SrZn2F6 in P-31m was studied in WC, where its unit cell volume equals 127.9 Å³ and its number of formula units Z equals 1.
Within BEEF-vdW, Mg2NiS2O2 in Cmmm is found to have a unit cell volume of 189.4 Å³ and a number of atoms in the cell of 14.
Zr3NbFe2 in P4/mmm was studied in DFT (LDA), where its unit cell volume equals 98.28 Å³, its number of formula units Z equals 1 and its volume per atom equals 16.38 Å³.
Within r2SCAN+U, Ba2NiNbO6 in R3m is found to have a unit cell volume (hexagonal axes) of 3192 Å³ and a number of atoms in the cell of 240.
Within AM05, MoSiGe in P3212 is found to have a unit cell volume of 125.3 Å³, a number of atoms in the cell of 9 and a volume per atom of 13.93 Å³.
B2 scandium monoantimonide was studied in DFT (r2SCAN), where its unit cell volume equals 47.61 Å³ and its number of formula units Z equals 1.
Within r2SCAN+rVV10, RbSnIBr2 in P4/mbm is found to have a unit cell volume of 386.6 Å³ and a number of atoms in the cell of 10.
TiPt2Ag in I4/mmm was studied in HSEsol, where its unit cell volume (Z = 2) equals 119.7 Å³ and its volume per atom equals 14.97 Å³.